Calculated properties

La2PdPtSi4 (Amm2) by r²SCAN → shear modulus of elasticity 60.2 GPa, modulus of elasticity 154 GPa, Poisson's ratio ν 0.28, density 7.29 g/cc, bulk modulus under hydrostatic loading 117 GPa, A^U 0.12
triclinic RbSbH₂Cl₈ (No. 2) by r2SCAN+rVV10 → mean Bader atomic volume of rubidium 28.8 Å³, mean Bader atomic volume of antimony 12.2 Å³, mean Bader atomic volume of hydrogen 3.8 Å³, mean Bader atomic volume of chlorine 31.7 Å³
Ba2Sr(BO3)2 (C2/m) by r²SCAN → Ba RMS displacement per axis at 0 K 0.038 Å, Sr RMS displacement per axis at 0 K 0.039 Å, B RMS displacement per axis at 0 K 0.054 Å, O RMS displacement per axis at 0 K 0.064 Å
CuCrRhSe4 (Imma), (211) surface by r²SCAN → E_surf 0.77 J m⁻²
tetragonal BeHgSe₂ (No. 122) by r2SCAN+SOC → Seebeck coefficient S (undoped, DOS scattering, 900 K) -718 μV/K
trigonal Hf₂NaN₃ (No. 164), +1% biaxial (0001) strain at constant perpendicular cell length by M06 → calculated minimum vertical band gap 4.478 eV
tetragonal Ga₃Zn₄Th (No. 123) by r²SCAN → product of resistivity and electron mean free path along the least favourable axis 33.7 ×10⁻¹⁶ Ω m²
LaMg4Ag5 (P4/mmm) by r²SCAN → product of resistivity and electron mean free path along the least favourable axis 17.0 ×10⁻¹⁶ Ω m²
rhombohedral perovskite NiLaO₃, vanadium-on-Ni substitution, x_V = 12.5% by r2SCAN+rVV10 → spin polarisation of the electronic states near the Fermi level 91.03 %, total spin magnetic moment of the cell 9 μB, maximum site-projected spin moment 1.391 μB
RbRhO2 (R-3m) by rMGGAC (remark: doubtful) → effective mass of electrons 1.16 mₑ
orthorhombic CoMgCuO₄ (No. 74) by r2SCAN+U → electron effective mass m_n* (density of states) 3.1 mₑ, conduction-band effective DOS at room temperature 1.4e+20 cm^-3, CB1–CB2 separation within the CBM spin channel 0.00 eV, hole effective mass 2.3 mₑ, effective hole mass for density of states calculations 6.1 mₑ, 300 K effective density of valence-band states N_V 3.8e+20 cm^-3
monoclinic IrNb₂Te₆ (No. 12) by r2SCAN+rVV10 → density of states at the Fermi energy 0.48 per eV per atom
In–Ge–Te–Se glass (14 at.% In, 25 at.% Ge, 29 at.% Te and 32 at.% Se) by r²SCAN (remark: a learned potential made the glass) → ε_s 19.983
Si-Ca-O-N glass (cation ratio Si:Ca = 68:32, N/(N+O) = 0.58) by r2SCAN+rVV10 (remark: a learned potential made the glass; this method failed its lab check; its conductivities tend to be low) → Allen-Feldman thermal conductivity at room temperature 0.994 W/m-K, 300 K thermal diffusivity 0.480 mm²/s
rhombohedral CaTiMoP₃O₁₂ (No. 161) by r2SCAN+U → occupation n_3d per Ti atom 1.9, titanium 3d band centre (filled states only, valence band top at zero) -5.57 eV, occupation n_4d per Mo atom 4.0, molybdenum 4d band centre (filled states only, valence band top at zero) -2.81 eV, occupation n_3p per P atom 1.0, phosphorus 3p band centre (filled states only, valence band top at zero) -6.86 eV
cubic diamond (carbon), F interstitial defect (Fᵢ) by r2SCAN with HSE06 band edges → (+/0) charge transition level above the VBM 3.40 eV, (+/0) charge transition level below the CBM 1.91 eV
hexagonal Ga₃RuSc₃Ge₂ (No. 189) by PBEsol+DMFT → calculated band-gap energy 0.00 eV
tetragonal AgCuMg₂ (No. 123) by r²SCAN → density of states at the Fermi energy 0.27 per eV per atom
orthorhombic Al₂Ga₅N₇ (No. 44), Imm2-type order, 48% pairs of dissimilar atoms by SOGGA (remark: doubtful: it includes the strain energy of another functional's geometry) → enthalpy of formation -0.85 eV/atom
orthorhombic AlCoFe₂ (No. 71) by r²SCAN → enthalpy of formation -0.24 eV/atom
TiSe5 (Cmcm), at 300 K by r2SCAN+rVV10 (remark: metallic, and in good metals electrons carry most of the heat; the lattice part leaves out scattering by electrons, so may be too high) → lattice thermal conductivity κ_L in the a direction 7.5 W/m-K, lattice contribution to the b-axis thermal conductivity 0.89 W/m-K, κ_lat (c axis) 3.0 W/m-K
tetragonal IrFe₈ (No. 139) by r²SCAN → PDOS(E_F) of iron 3d orbitals per eV per atom of Fe 0.63, PDOS(E_F) of iridium 5d orbitals per eV per atom of Ir 0.47
Gd4MgRh (F-43m) by r²SCAN → EFG tensor eigenvalue V_zz for Mg 0.40 ×10²¹ V/m², η of the EFG at Mg 0.09, Mg quadrupolar coupling constant C_Q (absolute value) 1.92 MHz, highest zero-field quadrupole resonance frequency of the Mg nuclei 0.575 MHz, EFG tensor eigenvalue V_zz for Rh 10.4 ×10²¹ V/m², η of the EFG at Rh 0.07
tetragonal Rh₂GaFe₂LiO₈(100) surface (No. 96) by r2SCAN+U → E_surf 1.52 J m⁻²